Simulation summary

crystal	symmetry	functional	total magnetic moment per atom [μ_B/atom]
Li₂CuBi	#216	r2SCAN	0.00
HfRePtSe₆	#156	rVV10	0.10
Tl₂CuNp₃O₁₂	#2	r2SCAN+U	0.11
KBaRu₂O₆	#47	PBEsol	0.23